r2SCAN predicts that Hf4Zn3Ga [Pmm2] has a K0 of 126 GPa.

r2SCAN predicts that Nb5Te4 [I4/m, tetragonal] has a K0 of 82 GPa.

r2SCAN gives LaAu4In2 [I4/mmm] a K0 of 103 GPa.

r2SCAN gives Pa2Ni2In [P4/mbm, tetragonal] a K0 of 133 GPa.

r2SCAN gives Ba3CaMg8 [R3m] a K0 of 24 GPa.

r2SCAN predicts that K2LiMnH6 [Fm-3m, cubic] has a K0 of 30 GPa.

r2SCAN predicts that La4Ir6O19 [I23, cubic] has a K0 of 137 GPa.

r2SCAN gives NiRh4Pt4 [I4/mmm, tetragonal] a K0 of 251 GPa.

r2SCAN gives CsAlS2 [C2/c, monoclinic] a K0 of 17 GPa.

r2SCAN gives Ti2FeRhSb2 [R3m, rhombohedral] a K0 of 124 GPa.

r2SCAN predicts that Zn2In3Ga4 [P-1] has a K0 of 41 GPa.

r2SCAN+rVV10 predicts that BaLaS2 [P63/mmc, hexagonal] has a K0 of 63 GPa.

PBEsol gives CuCd2GaS4 [I-4, tetragonal] a K0 of 73 GPa.

PET-OMAD-S (machine-learned potential) predicts that In3Ga3PAs5 [Pmm2, orthorhombic] has a K0 of 60 GPa.

r2SCAN gives Pd2Ag5Au2 [P-1] a K0 of 130 GPa.

SevenNet-l3i5 (machine-learned potential) predicts that TaNb3N4O4 [C2, monoclinic] has a K0 of 190 GPa.

PBEsol gives Cu3AuIn8 [Pm-3m] a K0 of 71 GPa.

r2SCAN gives Cr2MnC [Cmcm, orthorhombic] a K0 of 149 GPa.

r2SCAN predicts that Zr4GaSi [I422, tetragonal] has a K0 of 121 GPa.

PBEsol predicts that Pb3CdTe4 [P4/mmm, tetragonal] has a K0 of 46 GPa.

Measurements on Pa (Pa-I, body-centered tetragonal, I4/mmm) find a bulk modulus of 118 GPa (298 K, isothermal, Birch-Murnaghan fit, high-pressure X-ray diffraction). r2SCAN gives protactinium [Fm-3m, cubic] a K0 of 98 GPa.

r2SCAN predicts that Ti3CuAl2N [Fd-3m] has a K0 of 163 GPa.

r2SCAN+rVV10 gives Sc5SbTe4 [Immm, orthorhombic] a K0 of 70 GPa.

r2SCAN predicts that YScCu4 [Immm, orthorhombic] has a K0 of 93 GPa.